Computed values

WMo2Te6 (P3m1) by r2SCAN and r2SCAN+rVV10 (remark: signs depend on the cell's orientation) -> r33^ion 0.05 pm/V, r22^ion 0.03 pm/V, r51^ion 0.00 pm/V, r13^ion 0.00 pm/V
YAuAl3 (I4mm) by r2SCAN meta-GGA -> shear modulus of elasticity 44.0 GPa, Young's modulus 115 GPa, Poisson ratio 0.31, mass per unit volume 6.27 g/cc, modulus of hydrostatic compression 98.3 GPa, universal anisotropic index 0.72
MoRuNi2 (I4/mmm) by PET-OMat-S (machine-learned potential) -> lowest optical phonon frequency at Γ (imaginary shown as negative) 111.7 cm⁻¹
Sc2AlGa (Amm2) by PET-OMat-S (machine-learned potential) -> atomic volume 20 A^3/atom
Tb3WO6(BO3) (P6_3), V_{B} defect by r2SCAN with HSE06 band edges (remark: further charges may be stable) -> zero-phonon line for hole capture in charge state 0 2.61 eV
AgInO(SeO4) (C2/c), electrons by HSE06 + SOC -> thermopower at 300 K for a doping level of 1e+18 cm⁻³ -358 μV K⁻¹, thermopower at 300 K for a doping level of 1e+19 cm⁻³ -172 μV K⁻¹, thermopower at 300 K for a doping level of 1e+20 cm⁻³ -49 μV K⁻¹
K2ZrS3 (Cmcm) by r2SCAN+rVV10 -> Bader volume averaged over K sites 22.6 Å³, Bader volume averaged over Zr sites 13.8 Å³, Bader volume averaged over S sites 37.1 Å³
C4H6N4O2 (Cmcm) by r2SCAN+rVV10 -> formation enthalpy -0.4 eV per atom
RbO3 (P2_1/c) by r2SCAN meta-GGA -> elastic constant C11 29.0 GPa, elastic constant C12 12.3 GPa, elastic constant C13 14.1 GPa, elastic constant C22 26.0 GPa, elastic constant C23 14.3 GPa, elastic constant C33 46.9 GPa
CoPt3Si8 (Pm-3m) by r2SCAN meta-GGA -> formation enthalpy -0.4 eV per atom
Ca4AlGe3 (Pmm2) by r2SCAN meta-GGA -> elastic constant C44 29.5 GPa, elastic constant C55 38.2 GPa, elastic constant C66 44.7 GPa
AgNb3S6 (P63/mcm) by r2SCAN meta-GGA -> bulk resistivity times mean free path along the axis where the product is largest 146 ×10⁻¹⁶ Ω m²
Fm-3m MgO(100) on Pnma SrY2O4(100) by r2SCAN+rVV10 -> work of separation W_sep 0.54 J m⁻², minimum interfacial distance 2.12 Å, interface dipole Δ 0.73 eV
Zn2Sn2As3P (C2), Al_{Zn} defect by HSE06 hybrid DFT -> E(+/0) - E_VBM 0.97 eV, E_CBM - E(+/0) 0.00 eV
zircon-type YPO4, Zr_{Y} defect, in the growth limit that most favours this defect by r2SCAN with HSE06 band edges -> formation energy in the +1 charge state with the Fermi level at the valence band maximum -3.59 eV, formation energy in the 0 charge state with the Fermi level at the valence band maximum 1.59 eV, formation energy in the -1 charge state with the Fermi level at the valence band maximum 9.23 eV
Sr2MnWO6 (P21/c), neutral Sr vacancy, 40-atom cell by r2SCAN meta-GGA (remark: not the ground state) -> total spin magnetic moment of the cell 18 μ_B, largest local magnetic moment (spin contribution) 4.115 μ_B
Ba2RhNbO6 (P6_3/mmc) by r2SCAN meta-GGA -> largest phonon frequency in the Brillouin zone 811 cm⁻¹, phonon band center 319 cm⁻¹, Debye temperature from the mean phonon frequency 612 K, largest gap in the vibrational density of states (VDOS) 34 cm⁻¹, E_ZPE 59.3 meV per atom, mass-specific isochoric heat capacity at 298 K 0.352 J g⁻¹ K⁻¹
Ag2PO4 (Fddd) by r2SCAN meta-GGA -> bulk resistivity times mean free path along the axis where the product is largest 95.9 ×10⁻¹⁶ Ω m², current spin polarization -99 %
BaZrF6 (P21/c), electrons by HSE06 + SOC (remark: The electrons are so heavy that they may hop rather than move in bands, which the calculation assumes) -> thermopower at 300 K for a doping level of 1e+18 cm⁻³ -696 μV K⁻¹, thermopower at 300 K for a doping level of 1e+19 cm⁻³ -497 μV K⁻¹, thermopower at 300 K for a doping level of 1e+20 cm⁻³ -301 μV K⁻¹, thermopower at 300 K for a doping level of 1e+21 cm⁻³ -121 μV K⁻¹
MgNiO2 (Pmmm), -4.5% strain along the [001] axis, no transverse cell relaxation by DD-RSH-CAM -> largest local magnetic moment (spin contribution) 1.796 μ_B
ScSbSe (P4/nmm) by DFT (PBEsol) -> intrinsic resistivity at 300 K 15 micro-ohm cm
MnPtSbO6 (C2/c), at 600 K by r2SCAN+U -> phononic part of the thermal conductivity 5.9 W/(m·K), lattice contribution to thermal conductivity in the isotopically pure limit 5.9 W/(m·K), κ_L at 100 nm grain size 4.6 W/(m·K), lattice thermal diffusivity 1.7 mm²/s, isochoric heat capacity per unit volume 3.43 MJ/(m³ K), anharmonic linewidth/frequency (heat-capacity-weighted, %) 2.0
beta2-Na2ThF6, O_{F} defect (3-fold site), 1 in every 18 substituted by DFT (PBEsol) -> substitution energy E_sub 4.2 eV
PbIn2I2Cl2 (C2/m) by HSE06 hybrid DFT -> calculated smallest direct gap 1.97 eV, calculated SOC-corrected band gap 1.67 eV, calculated lowest direct energy gap with spin–orbit effects 1.71 eV